When a film of TiN(001) on MoC(101̄1) (tungsten carbide structure) is calculated with r2SCAN+rVV10, the interfacial cleavage energy is 2.31 J m⁻², the min(W_sep, 2γ_metal) is 2.31 J m⁻², the Young's contact angle is 72.8 degrees and the interface distance d_int is 2.20 Å. We ran r2SCAN with HSE06's shift on (SnO₂)₀.₃₉(ZnO)₀.₃₅(MgO)₀.₂₆ glass (remark: a learned potential made the glass) and found that its n (λ = 633 nm) is 1.988. When ordered Mg₀.₅Cd₀.₂₅Zn₀.₂₅O (I4̄2m) is calculated with r²SCAN, the vibrational free energy F_vib at T = 50 K is 64 meV/atom, the vibrational free energy F_vib at T = 100 K is 62 meV/atom, the vibrational free energy F_vib at T = 200 K is 53 meV/atom, the vibrational free energy F_vib at T = 298 K is 36 meV/atom, the vibrational free energy F_vib at T = 600 K is -52 meV/atom and the vibrational free energy F_vib at T = 1000 K is -225 meV/atom. When SrCdP4O12 (P21/c) is calculated with HSE06, the calculated minimum vertical gap between the valence and conduction bands is 6.63 eV and the calculated band-gap energy (incl. SOC) is 6.61 eV. When Cl₅GdRa (C2/c) is calculated with r2SCAN+rVV10, the electron effective mass for density of states calculations is 37 mₑ, the effective density of states in the conduction band at 300 K is 5.6e+21 cm⁻³, the CB1–CB2 separation within the CBM spin channel is 0.00 eV, the absolute energy difference between the majority- and minority-spin conduction band edges is 0.93 eV, the hole effective mass is 1.5 mₑ and the mdh* is 1.1 mₑ. When Tl3PaPu2Se6 (C2/m) is calculated with r2SCAN+rVV10, the Pu 6d orbital occupancy per atom is 1.8, the Pu 5f orbital occupancy per atom is 5.5, the EF-referenced center of mass of the occupied Pu 5f partial DOS is -0.89 eV, the Se 4p orbital occupancy per atom is 4.4 and the EF-referenced center of mass of the occupied Se 4p partial DOS is -3.62 eV. When Cmcm Ca3VN3(001) on F-43m AlP(110) is calculated with r2SCAN+rVV10, the work of separation (WoS) is 1.55 J m⁻², the shortest distance across the interface is 1.89 Å and the interface dipole (ID) is -1.74 eV. When Li₄NiO₇Si₂ (P1) is calculated with HSE06, the calculated minimum vertical gap between the valence and conduction bands is 4.75 eV. We ran r²SCAN on L12 AgAu3 (Pm-3m) and found that its elastic constant C11 is 159 GPa, its elastic constant C12 is 131 GPa and its elastic constant C44 is 32.4 GPa. We ran PBEsol on Ga₃NP₂ (Imm2) (biaxially strained by +1.6% in the (001) plane, cell otherwise fixed) and found that its calculated smallest valence-to-conduction band gap at the same k-point is 0.226 eV. We ran r²SCAN on B₂GeIr₅Sc₂ (P4/mbm) and found that its elastic constant C11 is 419 GPa, its elastic constant C12 is 169 GPa, its elastic constant C13 is 176 GPa, its elastic constant C33 is 397 GPa, its elastic constant C44 is 117 GPa and its elastic constant C66 is 153 GPa. When B₂NiRh₂ (C2/c) is calculated with r²SCAN, the EFG Vzz (B) is 0.58 ×10²¹ V/m², the ηQ(B) is 0.57, the B quadrupolar coupling constant CQ (absolute value) is 0.565 MHz and the position of the highest-frequency peak in the boron NQR spectrum is 0.297 MHz. We ran r²SCAN on Al₆Cu₅Zr₃ (Pmmn) and found that its E_form is -0.42 eV/atom. We ran r²SCAN on Cu₃GeLa (Cmcm) and found that its maximum ρλ over the transport axes is 23.2 ×10⁻¹⁶ Ω m². We ran r2SCAN+U on a random alloy of Ni₀.₅Co₀.₅Ta₂O₆ (P4₂/mnm) and found that its mean Ni–O NN distance is 2.09 Å and its mean Co–O NN distance is 2.11 Å. When CH₄LiN₃ (P2₁/c) is calculated with r2SCAN+rVV10 shifted to the HSE06 gap, the n(0) is 1.70, the ε∞ is 2.88, the 589 nm refractive index is 1.72, the zero-frequency electronic birefringence Δn(0) is 0.109, the birefringence Δn at 589 nm is 0.120 and the Abbe value is 42.